Ge2 Pd2 Yb1 in I4/mmm
functional: r2SCAN meta-GGA
bulk modulus: 105 GPa

Ga2 Ge1 Na2 O6 in C2/m, V_Ge defect
functional: r2SCAN with HSE06 band edges
remark: further charges may be stable
transition level above valence band (+1/0): 1.41 eV
transition level below conduction band (+1/0): 3.74 eV
transition level above valence band (-3/-4): 4.04 eV
transition level below conduction band (-3/-4): 1.11 eV

Br1 H3 S1 in R3m, +3% [1-100] uniaxial strain
functional: HSE06+D3
volume: 15.8 Å³ per atom

Al1 Ge8 Sb1 (01-18) surface in R3m
functional: r2SCAN+rVV10
surface energy: 1.09 J/m²

Br2 Ti1 in P-3m1
functional: vdW-DF-cx
spin moment of Ti: 1.20 μB

LiCaFeF6 in P-31c
functional: HSE06 hybrid DFT
formation energy: -3.26 eV per atom

BaIr4S8 in C2/m
functional: r2SCAN+SOC
valence spin splitting: 0.00 meV
valence spin splitting coefficient α: 0.00 eV Å
conduction spin splitting: 0.00 meV
conduction spin splitting coefficient α: 0.00 eV Å

ordered Ba0.5Sr0.5In in Pmm2
functional: r2SCAN meta-GGA
mean Bader basin volume (Ba): 30.3 Å³
mean Bader basin volume (Sr): 23.0 Å³
mean Bader basin volume (In): 44.1 Å³

MnB on a Si(110) substrate
functional: r2SCAN with HSE06 band edges
remark: this method failed its lab check
electron barrier: 0.54 eV
hole barrier: 0.58 eV

P-3m1 Ag2F(10-10) contact to Fd-3m ZnGa2O4(100)
functional: r2SCAN+rVV10 with HSE06 band edges
remark: this method failed a lab check: a barrier's change between two metals on one substrate
electron barrier: 2.04 eV
hole barrier: 2.38 eV

ordered Ba0.5Ca0.5Si in Amm2
functional: r2SCAN meta-GGA
unscreened plasma energy of free electrons: 2.43 eV
least unscreened plasma energy over polarisations: 1.51 eV
lowest plasmon: 11.39 eV
sunlight absorbed by an opaque piece: 62 %
daylight through a 10 nm film: 34 %
width of hyperbolic range: 0.00 eV

Ba1 In6 Rh1 in P4/mmm
functional: r2SCAN meta-GGA
electrons per atom (filled shells, Ba 5p): 5.9
band centre from the Fermi level (filled shells, Ba 5p): -13.96 eV
electrons per atom (filled shells, Rh 4d): 8.5
band centre from the Fermi level (filled shells, Rh 4d): -2.02 eV
electrons per atom (filled shells, In 5s): 1.1
band centre from the Fermi level (filled shells, In 5s): -5.73 eV

Ag2 Al1 B1 S4 in I-4, Cl_i defect
functional: r2SCAN, against HSE06's band edges
defect's donor level, below the conduction-band bottom: 2.19 eV
defect's acceptor level, above the valence-band top: 1.30 eV
defect's deepest level, from the nearer band edge: 1.30 eV

Mg2 Rh3 Zn1 in Cmmm
functional: r2SCAN meta-GGA
absorption of a small sphere in water (400 to 700 nm): 24 μm²/μm³
absorption of a small sphere in water (700 to 1350 nm): 5.3 μm²/μm³

Sr2N in R-3m
functional: rev-vdW-DF2
exfoliation energy: 55.8 meV/Å²

ordered LaAu2In0.5Al1.5 in P-4m2
functional: r2SCAN meta-GGA
mean Bader basin volume (La): 22.7 Å³
mean Bader basin volume (Au): 30.3 Å³
mean Bader basin volume (In): 20.1 Å³
mean Bader basin volume (Al): 9.9 Å³

Cs2 Pu1 S4 Th1 in P2/m
functional: r2SCAN+rVV10
nearest neighbours (Th–S): 2.79 Å
nearest neighbours (Pu–S): 2.87 Å
nearest neighbours (Cs–S): 3.45 Å

Hf1 Ir7 in Fm-3m
functional: r2SCAN meta-GGA
mean Bader charge (Hf): 1.88 e
mean Bader charge (Ir): -0.27 e

La5 Sb6 Sr1 in C2/m
functional: r2SCAN+rVV10
states at Fermi level with spin-orbit coupling: 0.36 per eV per atom

Te1 Ti3 in Pm-3n
functional: r2SCAN+rVV10
formation energy: -0.39 eV per atom

TiTaSn4 in I4/mcm, Zr substituting for Ta, 1 in 4
functional: r2SCAN meta-GGA
lattice constant a: 6.915 Å
lattice constant c: 11.48 Å
mean distance from the doped site to its 10 nearest neighbours: 2.992 Å
change in volume per atom: 1.421 %

O3 Sr1 Ti1 in P6_3/mmc
functional: r2SCAN meta-GGA
hole mass (in the ab plane): 1.3 m_e
hole mass (along c): 3.9 m_e

I4/mmm Ca4Bi2O(001) on I4/mmm Ca4As2O(001)
functional: r2SCAN+rVV10
work of separation: 1.24 J/m²
shortest distance across: 3.00 Å
interface dipole: 1.14 eV

Mg1 Pd2 Sb1 in P6_3/mmc
functional: r2SCAN meta-GGA
states at Fermi level with spin-orbit coupling: 0.27 per eV per atom

ScZrS2 in R3m
functional: r2SCAN meta-GGA
elastic constant (C11): 192 GPa
elastic constant (C12): 77.7 GPa
elastic constant (C13): 93.2 GPa
elastic constant (C33): 196 GPa
elastic constant (C44): 89.1 GPa
elastic constant (C14): -23.6 GPa

Al1 Pd4 Sc5, (101)-cut slab, ~10 Å thick ({510} of the parent cubic lattice)
functional: DFT (PBEsol)
work function: 3.81 eV

MgCd3Te4 in P-43m, self-trapped hole
functional: r2SCAN+rVV10
remark: no self-trapped carrier was found
trapping energy: 0.00 eV

Au2 Mg1 Sr1 in R-3m
functional: r2SCAN meta-GGA
quadrupole coupling size (Mg): 11.8 MHz
highest NQR line (Mg): 3.54 MHz

Cu2 O3 V1 in P-1
functional: r2SCAN+U
largest atomic moment: 1.42 μB
magnetisation: 0.00 T
lead of parallel spins over the best other order: -37 meV per magnetic atom

B2 RuGa in Pm-3m, +0.75% biaxial strain in the (001) plane
functional: HSE06 hybrid DFT
calculated band gap: 0.00 eV

Al1 Re2 in I4/mmm
functional: r2SCAN+rVV10
bulk modulus: 281 GPa

Ge1 O5 Sr1 Ti1 in P2_1/c, interchange of one Ge atom and one Ti atom, charge: 0
functional: r2SCAN meta-GGA
energy to exchange two nearby atoms: 0.66 eV